Calculated properties

Q: What does DFT (r2SCAN) give for hexagonal FeSiTa in P-62m?
A: The shortest Fe–Si bond length is 2.37 Å and the shortest Ta–Si bond length is 2.60 Å.

Q: What does r²SCAN+rVV10 give for orthorhombic IrLa4Se3 in Cmmm?
A: The shortest La–Ir bond length is 2.79 Å and the shortest La–Se bond length is 3.01 Å.

Task: estimate the DFT (r2SCAN) result for rhombohedral Al4MnNi2 in R-3m.
Answer: shortest Ni–Al bond length 2.41 Å and shortest Mn–Al bond length 2.57 Å

Q: What does r²SCAN+U give for orthorhombic NiO4PtZn in Imma?
A: The shortest Zn–O bond length is 1.94 Å, the shortest Pt–O bond length is 2.02 Å and the shortest Ni–O bond length is 2.04 Å.